First-principles data

CdCu$_{2}$SiSeS$_{3}$(11$\bar{2}$) surface [Cm, No. 8] by r2SCAN -> surface energy 0.53 J/m²
CaBiO$_{4}$CF [Pcca, No. 54] by r2SCAN -> mean electronic permittivity 3.77
Ru$_{2}$Si [Pnma, No. 62], at 600 K by r2SCAN (remark: metallic, and in good metals electrons carry most of the heat; by r2SCAN, their part is 19 W/(m K) at 300 K; the lattice part leaves out scattering by electrons, so may be too high) -> lattice thermal conductivity 4.0 W/(m K), isotopically pure lattice thermal conductivity 4.0 W/(m K), lattice thermal conductivity in 100 nm grains 3.2 W/(m K), lattice thermal diffusivity 1.3 mm²/s, isochoric heat capacity 3.10 MJ/(m³ K), heat capacity weighted anharmonic linewidth percent of frequency 2.8
ordered Cu$_{2}$CdGeSe$_{0.5}$S$_{0.5}$Te$_{3}$ [Cm, No. 8], +3% biaxial strain in the (001) plane by r2SCAN -> volume 27.7 Å³ per atom
Na$_{2}$CsPS$_{4}$ [I$\bar{4}$2m, No. 121] by HSE06 -> calculated band gap 3.79 eV
VCsF$_{4}$ [P2/c, No. 13] by r2SCAN+U -> elastic constant (C44) 19.4 GPa, elastic constant (C55) 19.6 GPa, elastic constant (C66) 19.9 GPa, elastic constant (C15) 0.7 GPa, elastic constant (C25) -0.7 GPa, elastic constant (C35) 1.1 GPa
Ga$_{2}$S$_{3}$ (gallium sesquisulfide) [Imm2, No. 44], N$_{S}$ defect, site 4d at 0 0.33 0.24, in the growth that favours it most by r2SCAN with HSE06 band edges (remark: further charges may be stable) -> formation energy with Fermi level in mid gap 1.35 eV
Sc$_{2}$SSe$_{2}$ [Immm, No. 71] by r2SCAN (remark: without LO-TO splitting) -> top optical phonon 296 cm⁻¹